{"formula": "CrGe", "sg": "P2₁3", "xc": "MACE-MPA-0 (machine-learned potential)", "unit cell volume (Z = 4) [Å³]": 110.1}
{"formula": "IrRhCu₂", "sg": "P4mm", "xc": "PET-OMat-S (machine-learned potential)", "cell volume V [Å³]": 52.82, "number of formula units Z": 1}
{"formula": "Na₃BiSe₄", "sg": "Cmmm", "xc": "PBEsol", "unit-cell volume (Z = 2) [Å³]": 400.4, "volume per atom [Å³]": 25.03}
{"formula": "Zn₂NCl", "sg": "P3m1", "xc": "PBE+D3(BJ)", "unit-cell volume (Z = 1) [Å³]": 66.00, "volume per atom [Å³]": 16.50}